First-principles data

Within r2SCAN+rVV10, Gd2Cl3 in C2/m (at 300 K) is found to have a phonon thermal conductivity along the a axis of 2.3 W m-1 K-1, a lattice thermal conductivity along the b axis of 5.5 W m-1 K-1 and a κL along c of 2.0 W m-1 K-1.
Within r²SCAN, the Ti-Ta-W-Mo compound TiTa₂W₂Mo₄ in C2/m, no. 12 is found to have a N(EF) with SOC of 0.51 per eV per atom.